First-principles data

Re2Mn3Si (P63/mmc) by DFT (r2SCAN) -> net moment per formula unit 0.00 μB
monoclinic cobalt(II) metaphosphate (C2/c) by r2SCAN+U (remark: the magnetic order is undecided) -> net moment per formula unit 1.50 μB
triclinic Cr4Rb3F12 (P1) by r2SCAN+U -> net moment per formula unit 15.00 μB
monoclinic Ni6Fe3Cr (P2_1/m) by DFT (r2SCAN) -> net moment per formula unit 15.19 μB
orthorhombic V3BO6 (Pnma) by DFT (r2SCAN) (remark: the magnetic order is undecided) -> net moment per formula unit 6.0 μB
Na5Sr4Ta7O24 (R3) by DFT (r2SCAN) -> net moment per formula unit 0.00 μB
cubic Al20Ti2La (Fd-3m) by r2SCAN0 -> net moment per formula unit 0.00 μB
tetragonal CuAgPtFe (I-4m2) by DFT-PBEsol (remark: another spin order may be lower) -> net moment per formula unit 3.37 μB
rhombohedral rubidium hexafluoroiridate(V) (R-3m) by hybrid DFT (HSE06) (remark: other calculations of this phase find no net moment) -> net moment per formula unit 2.0 μB
tetragonal CoBi2O4 (P-42_1c) by r2SCAN+U -> net moment per formula unit 0.00 μB
rhombohedral Cd3Ag21Si7BO32 (R3) by DFT (r2SCAN) (remark: the magnetic order is undecided) -> net moment per formula unit 5.28 μB
La2SmAg (I4/mmm) by DFT-PBEsol (remark: not the ground state) -> net moment per formula unit 6.38 μB
tetragonal HgPbF3 (I4/mmm) by DFT (r2SCAN) -> net moment per formula unit 0.00 μB
rhombohedral barium monouranate (R-3m) by r2SCAN+rVV10 -> net moment per formula unit 0.00 μB
Ba8Ag2SnTe5 (I4/mmm) by r2SCAN+rVV10 -> net moment per formula unit 0.00 μB
cubic TcZn3Mg12Te16 (I-43m) by r2SCANh (remark: the magnetic order is undecided) -> net moment per formula unit 5.00 μB
cubic TlSbO3 (Fd-3m) by DFT (r2SCAN) -> net moment per formula unit 0.00 μB
Ti3Mn2Fe (P4/mmm) by optB88-vdW -> net moment per formula unit 0.91 μB
tetragonal Rh2FeGe (I4/mmm) by hybrid DFT (HSE06) -> net moment per formula unit 4.22 μB
tetragonal TlNi2Eu2 (P4/mbm) by PBE+U (remark: another spin order may be lower) -> net moment per formula unit 14.03 μB
monoclinic barium dihydroxide (Cc) by DFT (r2SCAN) -> net moment per formula unit 0.00 μB
RuCo3NiAg3 (P1) by hybrid DFT (HSE06) (remark: another spin order may be lower) -> net moment per formula unit 8.72 μB
monoclinic Pt8Ni2Co (C2/m) by DFT (r2SCAN) -> net moment per formula unit 6.72 μB
orthorhombic Ni4Si3 (Immm) by DFT (r2SCAN) -> net moment per formula unit 0.00 μB
orthorhombic Hg2Tm5Te2 (Cmce) by r2SCAN+rVV10 (remark: 4f moments left out) -> net moment per formula unit 0.91 μB
monoclinic Mo3Ta2Sc2Ca3O20 (C2/c) by hybrid DFT (HSE06) -> net moment per formula unit 0.00 μB
orthorhombic BiPbTl (Cmc2_1) by DFT (r2SCAN) -> net moment per formula unit 0.00 μB
triclinic TcZnCu2O6 (P1) by DFT (r2SCAN) (remark: the magnetic order is undecided) -> net moment per formula unit 0.00 μB
monoclinic NiPd2CoFe3Mn (C2/m) by BEEF-vdW (remark: another spin order may be lower) -> net moment per formula unit 14.48 μB
Co2Al3 (P-3m1) by DFT (r2SCAN) -> net moment per formula unit 1.02 μB
monoclinic NiMnSi2 (P2_1) by DFT (r2SCAN) -> net moment per formula unit 0.00 μB
neodymium aluminum oxide perovskite (R-3c) by r2SCAN+U (remark: 4f moments left out) -> net moment per formula unit 0.00 μB